DFT results

formula	space group	functional	result
Cd2MgS3	P3m1	GGA-PBEsol	volume of the unit cell (Z = 1) 144.3 Å³
CsCl-type TlI	Pm-3m	optB86b-vdW	volume of the unit cell 73.74 Å³; number of formula units Z 1; volume per atom 36.87 Å³
monoclinic SiGeO₄	P2₁/c, #14	MACE-MPA-0 (machine-learned potential)	volume of the unit cell (12 atoms) 106.4 Å³
tetragonal RbLaSn₂S₆	P4/mmm, #123	GGA-PBE	volume of the unit cell 262.2 Å³; number of formula units Z 1
tetragonal Ag₃CuAl₄Si₄S₁₆	P-4, #81	HSE	volume of the unit cell (28 atoms) 610.1 Å³
triclinic Mg₂Cr₂O₇	P-1, #2	r2SCAN+U	volume of the unit cell (22 atoms) 261.6 Å³; volume per atom 11.89 Å³
PtPdNi6Si4	Pm	GGA-PBEsol	volume of the unit cell (Z = 1) 139.3 Å³
trigonal CsNdSb₄O₁₂	P-31m, #162	r²SCAN	volume of the unit cell 290.5 Å³; number of atoms in the cell 18
hexagonal Zr₃PdAl₃Si₂	P-62m, #189	vdW-DF3-opt1	volume of the unit cell 152.4 Å³; number of formula units Z 1; volume per atom 16.93 Å³
rhombohedral Ni₃AuBi₈	R-3, #148	GGA-PBEsol	volume of the unit cell (hexagonal axes) 855.9 Å³; number of atoms in the cell 36
monoclinic NiPt₂Te₆	C2/m, #12	r2SCAN+rVV10	volume of the unit cell 467.3 Å³; number of formula units Z 2
tetragonal Ag₂YGaSe₄	I-4, #82	GGA-PBEsol	volume of the unit cell 426.6 Å³; number of atoms in the cell 16; volume per atom 26.66 Å³
tetragonal Mg₂Sc₂Pd	I4/mmm, #139	r²SCAN	volume of the unit cell (Z = 2) 211.6 Å³
HfNiRhAl	F-43m	r²SCAN	volume of the unit cell 235.2 Å³; number of atoms in the cell 16
hexagonal WB (tungsten monoboride)	P6₃/mmc, #194	r²SCAN	volume of the unit cell 44.24 Å³; number of formula units Z 2
monoclinic Ru₂Rh	C2/m, #12	r²SCAN	volume of the unit cell (Z = 4) 162.7 Å³
CrFeCoSn	F-43m	LDA	volume of the unit cell 198.0 Å³; number of formula units Z 4
monoclinic Ba₈Zr₃TiSe₂S₁₄	C2/m, #12	vdW-DF3-opt2	volume of the unit cell 1518 Å³; number of atoms in the cell 56
BeCu2TiSe4	I-42m	GGA-PBEsol	volume of the unit cell (Z = 2) 320.5 Å³
monoclinic Ca₃BiP	C2/m, #12	r2SCAN+rVV10	volume of the unit cell (Z = 4) 574.0 Å³; volume per atom 28.70 Å³
orthorhombic La₄Zn₄Ge₂InSn	Imm2, #44	GGA-PBEsol	volume of the unit cell (Z = 2) 574.7 Å³; volume per atom 23.95 Å³
monoclinic HfPbGeSiO₈	P2, #3	GGA-PBEsol	volume of the unit cell (Z = 1) 127.7 Å³
hexagonal Ti₂S	P6₃/mmc, #194	r²SCAN	volume of the unit cell 96.34 Å³; number of atoms in the cell 6
monoclinic RuVO₄	Cc, #9	r2SCAN+U	volume of the unit cell 246.5 Å³; number of formula units Z 4